Simulation summary

[r²SCAN+rVV10] CsRb2TaPo4 (I-42m): average Bader charge of Cs = 0.74 e, average Bader charge of Rb = 0.78 e, average Bader charge of Ta = 1.31 e, average Bader charge of Po = -0.90 e
[r²SCAN+rVV10] hexagonal GaNa3K6Sb4 (P6_3/mmc, hexagonal): average Bader charge of K = 0.73 e, average Bader charge of Na = 0.78 e, average Bader charge of Ga = 0.07 e, average Bader charge of Sb = -1.69 e